DFT results

SrP7 [P21/c]
functional: r²SCAN
electronic permittivity: 9.25
ionic permittivity: 1.82
refractive index: 3.04
birefringence: 0.579
reflectance below the gap: 0.255
electronic polarisability: 30.9 Å³ per formula unit

CaSrBaSeO₆ [F4̄3m, #216]
functional: HSE06
electronic permittivity: 3.58
refractive index: 1.89
birefringence: 0.000
reflectance below the gap: 0.095
electronic polarisability: 14.7 Å³ per formula unit

ErLiSe₂ [R3̄m, #166]
functional: HSE06
electronic permittivity: 5.93
refractive index: 2.43
birefringence: 0.201
reflectance below the gap: 0.174
electronic polarisability: 13.4 Å³ per formula unit

Y₁₁Gd₅O₂₄ [P1, #1]
functional: HSE06
electronic permittivity: 3.61
refractive index: 1.90
birefringence: 0.001
reflectance below the gap: 0.096
electronic polarisability: 67.5 Å³ per formula unit

SiC [P6₂22, #180]
functional: r2SCANh
electronic permittivity: 9.65
lowest optical vibration at Γ: 259 cm⁻¹
highest vibration at Γ, with the longitudinal shift: 907 cm⁻¹
measured: SiC (phase not stated): electronic permittivity = 6.7 (table mostly at 300 K)

AuAg₃S₂ [R32, #155]
functional: r²SCAN
electronic permittivity: 7.42
ionic permittivity: 5.73
refractive index: 2.72
birefringence: 0.133
reflectance below the gap: 0.214
electronic polarisability: 23.2 Å³ per formula unit

InNb3(PO4)6 [R3]
functional: r²SCAN
electronic permittivity: 3.25
ionic permittivity: 7.55
refractive index: 1.80
birefringence: 0.033
reflectance below the gap: 0.082
electronic polarisability: 50.0 Å³ per formula unit

MnLaTeO₆ [C2/c, #15]
functional: HSE06
electronic permittivity: 3.83
refractive index: 1.96
birefringence: 0.181
reflectance below the gap: 0.105
electronic polarisability: 14.2 Å³ per formula unit

VMg₂F₆ [P4₂/mnm, #136]
functional: r2SCAN+U and HSE06
electronic permittivity: 2.08
ionic permittivity: 2.71
refractive index: 1.44
birefringence: 0.015
reflectance below the gap: 0.033
electronic polarisability: 6.47 Å³ per formula unit

SnMnF₄ [P1̄, #2]
functional: HSE06
electronic permittivity: 2.93
refractive index: 1.71
birefringence: 0.072
reflectance below the gap: 0.069
electronic polarisability: 8.19 Å³ per formula unit

ordered RbTa₀.₅Nb₀.₅O₃ [I4mm, #107]
functional: r²SCAN
electronic permittivity: 4.77
lowest optical vibration at Γ: -24 cm⁻¹
highest vibration at Γ, with the longitudinal shift: 879 cm⁻¹

xenotime YPO4 [I41/amd]
functional: r²SCAN
electronic permittivity: 3.12
ionic permittivity: 5.48
refractive index: 1.77
birefringence: 0.101
reflectance below the gap: 0.077
electronic polarisability: 7.09 Å³ per formula unit
measured: refractive index = 1.72, size of the birefringence = 0.095 (xenotime, at 589 nm)

chalcopyrite BeSiN₂
functional: r²SCAN
electronic permittivity: 4.29
ionic permittivity: 3.98
refractive index: 2.07
birefringence: 0.009
reflectance below the gap: 0.122
electronic polarisability: 4.15 Å³ per formula unit

BaCo₂(PO₄)₂·H₂O [C2, #5]
functional: r2SCAN+U and HSE06
remark: has imaginary modes
electronic permittivity: 2.85
refractive index: 1.69
birefringence: 0.023
reflectance below the gap: 0.065
electronic polarisability: 17.1 Å³ per formula unit
highest polar longitudinal frequency: 3681 cm-1

K4Hf5O12 [P-3m1]
functional: r²SCAN
electronic permittivity: 3.67
ionic permittivity: 11.4
refractive index: 1.92
birefringence: 0.015
reflectance below the gap: 0.099
electronic polarisability: 33.8 Å³ per formula unit

orthorhombic perovskite TiFeO₃
functional: r2SCAN+U and HSE06
remark: has imaginary modes
electronic permittivity: 6.11
refractive index: 2.47
birefringence: 0.022
reflectance below the gap: 0.180
electronic polarisability: 7.63 Å³ per formula unit
highest polar longitudinal frequency: 759 cm-1
measured: TiFeO3 (ilmenite, R-3): refractive index = 2.7 (at 589 nm, in the basal plane)